First-principles data

We ran r²SCAN on Zn6Pt3CuMg2 (space group No. 44) and found that its average distance between Cu and its 6 nearest neighbours is 2.615 Å.